{"compound": "trigonal Ti2VOs3", "space_group": "P-3m1", "method": "r2SCAN", "remark": "the magnetic order is undecided", "total magnetic moment [μB/formula unit]": 0.26}
{"compound": "cubic Co3Ni", "space_group": "Pm-3m", "method": "mBEEF", "total magnetic moment [μB per formula unit]": 6.25}
{"compound": "rhombohedral Zn2ScSbO6", "space_group": "R3", "method": "HSE06", "magnetic moment [μB/formula unit]": 0.00}
{"compound": "HfSBr", "space_group": "Pmmn", "method": "r2SCAN+rVV10", "net magnetic moment [μB per formula unit]": 0.00}
{"compound": "trigonal W2CrTe4Se2", "space_group": "P3m1", "method": "rev-vdW-DF2", "remark": "another spin order may be lower", "magnetic moment per formula unit [μB]": 2.04}
{"compound": "orthorhombic CaMnAsBr", "space_group": "Pmm2", "method": "PBEsol", "remark": "not the ground state", "net moment [μB/formula unit]": 4.88}
{"compound": "orthorhombic BiOBr", "space_group": "Cmcm", "method": "HSE06+D3", "net moment per formula unit [μB]": 0.00}
{"compound": "hexagonal MoRu2Co", "space_group": "P-6m2", "method": "r2SCAN+rVV10", "remark": "another spin order may be lower", "magnetic moment [μB/formula unit]": 2.16}